DFT results

When hexagonal WC is calculated with HSE06 with spin–orbit coupling, the undoped carriers of each sign (300 K) is 9.3e+20 per cm³, the undoped carriers of each sign (600 K) is 9.5e+20 per cm³ and the undoped carriers of each sign (900 K) is 1e+21 per cm³.